Simulation summary

Formula	Method	Remark	Formation energy [eV/atom]
non-crystalline Si0.72Mg0.14Ti0.08Sc0.06O1.26N0.38	r2SCAN meta-GGA	a learned potential made the glass	-2.480
non-crystalline Si0.58Y0.37Al0.05O1.24N0.37	r2SCAN meta-GGA	a learned potential made the glass	-2.796
non-crystalline S42Ge37Ga15Sb6	r2SCAN+D3	a learned potential made the glass	-0.246
amorphous Si67Ta17Y10Al6 oxide	r2SCAN meta-GGA	a learned potential made the glass	-2.994
amorphous Si58Al24Y18 oxynitride with 6% N	r2SCAN meta-GGA	a learned potential made the glass	-2.991
non-crystalline Se65Sb21Ge8Si6	r2SCAN+D3	a learned potential made the glass	-0.227
amorphous Si66Y26Ti8 oxide	r2SCAN meta-GGA	a learned potential made the glass	-3.151
non-crystalline S68Sb17Ga15	r2SCAN+D3	a learned potential made the glass	-0.311